With r2SCAN with spin–orbit coupling, we obtain for conduction-band electrons in SrThBr6 (No. 51) (remark: The electrons are so heavy that they may hop rather than move in bands, which the calculation assumes) a thermopower at 300 K for a doping level of 1e+18 cm⁻³ of -721 μV K⁻¹, a thermopower at 300 K for a doping level of 1e+19 cm⁻³ of -522 μV K⁻¹, a thermopower at 300 K for a doping level of 1e+20 cm⁻³ of -325 μV K⁻¹ and a thermopower at 300 K for a doping level of 1e+21 cm⁻³ of -132 μV K⁻¹.
With r2SCAN, we obtain for CaCuO2 (No. 65) (T = 600 K) a frequency below which phonons contribute 50% of κ_L in 100 nm grains of 126 cm-1 and a frequency below which phonons contribute 90% of κ_L in 100 nm grains of 349 cm-1.
With r2SCAN+U, we obtain for cobalt(II) pyroarsenate (Co2As2O7) (No. 1) an electron effective mass m_n* (density of states) of 0.39 m₀, a CB effective density of states at 300 K of 6e+18 per cm³, a gap to the next-higher conduction band in the same spin channel of 0.69 eV, an effective mass of holes of 43 m₀, a density of states effective mass of holes of 19 m₀ and a N_v at 300 K of 2e+21 per cm³.
With r2SCAN, we obtain for Cu2FeTi3S8 (No. 166) a net spin moment of 0.00 μ_B/atom.
Calculations on zinc(0001) (P63/mmc) deposited on InGaSb2(100) (P-4m2) [zincblende (110)] with r2SCAN+rVV10 yield a shortest distance across the interface of 2.75 angstrom and an interface dipole barrier of -0.15 eV.
With r2SCAN+U, we obtain for Cs2RbV3F12 (No. 2) a stiffness coefficient c44 of 22.8 GPa, a stiffness coefficient c55 of 19.3 GPa, a stiffness coefficient c66 of 21.2 GPa, a stiffness coefficient c14 of 0.1 GPa, a stiffness coefficient c15 of 1.6 GPa and a stiffness coefficient c16 of 3.6 GPa.
Calculations on Ti4Nb2C3P3 (No. 15) with r2SCAN yield a DOS at the Fermi level of 0.31 per eV per atom.
Calculations on CaAlF5 (P21/c) with r2SCAN yield an energy above the convex hull of 7 meV/atom, a cohesive energy of 5.46 eV atom⁻¹ and a crystallographic density D_x of 2.99 g/cm^3.